Simulation summary

r2SCAN run on orthorhombic MnFe₂NiB₂ in Fmm2, orthorhombic finished: total magnetic moment per formula unit = 7.87 μB
PBEsol run on orthorhombic Ni₇LiCu₄ in Pmm2, orthorhombic (remark: another spin order may be lower) finished: total spin moment = 2.51 μB per formula unit
r2SCAN run on matlockite-type barium fluoroiodide finished: net magnetisation = 0.00 μB per formula unit
PBE+U run on trirutile Cr₂WO₆ in P4₂/mnm, tetragonal (remark: other calculations of this phase find no net moment) finished: net moment = 6.00 μB/formula unit
r2SCAN+rVV10 run on rhombohedral CrSeS in R3m, rhombohedral finished: magnetic moment = 2.23 μB per formula unit
r2SCAN+U+rVV10 run on TiGe2O6 in P42/mnm finished: magnetic moment = 0.00 μB per formula unit
r2SCAN run on YGeS in P4/nmm finished: magnetic moment = 0.00 μB per formula unit
r2SCAN run on monoclinic RbC₄O₃N₂H₄Br in P2₁/c, monoclinic finished: magnetic moment = 0.00 μB/formula unit
PBEsol run on CoNiZrTiO6 in R3 (remark: another spin order may be lower) finished: magnetic moment per formula unit = 5.0 μB
r2SCANh run on monoclinic Ag₂Al₂SeS₃ in C2, monoclinic finished: net magnetisation = 0.00 μB per formula unit
r2SCAN+rVV10 run on orthorhombic Ag₂FeSnSe₄ in Pmn2₁, orthorhombic finished: net magnetisation = 0.00 μB per formula unit
PBE run on triclinic Gd₂Hf₃O₉ in P1, triclinic finished: total magnetic moment = 0.00 μB per formula unit